Simulation summary

| Compound | Symmetry | System | Functional | Remark | Result |
|---|---|---|---|---|---|
| Sc3Zn2Cd | P4/mmm | - | PBEsol | - | near-Fermi-level density of states (DOS, window half-width ≈ 0.2 eV) 0.977 states/eV per atom; G_Hill 44.69 GPa; VRH-averaged elastic modulus E 113.1 GPa; elastic stiffness constant C11 115.8 GPa; elastic stiffness constant C12 58.09 GPa; elastic stiffness constant C13 67.63 GPa |
| MgSeO3·2H2O | P21/c | holes | r2SCAN + SOC | The holes are so heavy that they may hop rather than move in bands, which the calculation assumes | Seebeck coefficient at 600 K and a carrier concentration of 1e+18 cm⁻³ 803 μV/K; Seebeck coefficient at 600 K and a carrier concentration of 1e+19 cm⁻³ 604 μV/K; Seebeck coefficient at 600 K and a carrier concentration of 1e+20 cm⁻³ 406 μV/K; Seebeck coefficient at 600 K and a carrier concentration of 1e+21 cm⁻³ 213 μV/K |
| Pd2RhTe6 | C2/m | - | r2SCAN+rVV10 | - | volume-specific absorption cross-section σ_abs/V of a small sphere in H₂O (400–700 nm) 15 μm²/μm³; volume-specific absorption cross-section σ_abs/V of a small sphere in H₂O (700–1350 nm) 4.2 μm²/μm³ |
| LaAgSnSe3 | P21/m | - | r2SCAN+rVV10 | - | conduction-band effective mass 0.73 m_e |
| BaBi2O4 | R-3m | - | optB88-vdW | without LO-TO splitting | ω_max(Γ) 634 1/cm |
| half-Heusler HfPtGe | F-43m | - | HSE06 | - | calculated E_g (direct) 1.976 eV; directional harmonic mean hole mass ⟨1/m_h*⟩⁻¹ 0.307 m_e |
| Ca2Ni3Ge | P63/mmc | - | r2SCAN | - | D(E_F) 0.67 per eV per atom |
| La2Rh3PtGa4 | P-4m2 | - | r2SCAN | - | nearest-neighbour Rh–Ga distance 2.51 Å; nearest-neighbour Pt–Ga distance 2.52 Å; nearest-neighbour La–Ga distance 3.27 Å |